Calculated properties

r²SCAN predicts that trigonal HgScPuO$_{6}$ (No. 163) has an n-type DOS effective mass of 1.7 m₀, a N$_{C}$ (300 K) of 5.7e+19 cm^-3, a gap to the next-higher conduction band in the same spin channel of 0.25 eV, an effective mass of a hole (m*$_{h}$) of 2.8 m₀, a valence-band density-of-states effective mass of 8.5 m₀ and an effective density of states in the valence band at 300 K of 6.3e+20 cm^-3.
r²SCAN+rVV10 gives CdAs$_{2}$ (100) covered by Ti$_{2}$GaN (0001) (remark: this method failed a lab check: work of separation) a work of separation of 3.56 J m-2.
r²SCAN predicts that tetragonal V$_{5}$Mo$_{4}$Fe (No. 123) has a shortest V–Fe distance of 2.59 Å and a shortest V–Mo distance of 2.62 Å.
r²SCAN gives hexagonal Zr$_{3}$ZnC$_{2}$ (No. 194) a calculated E$_{gap}$ of 0.00 eV.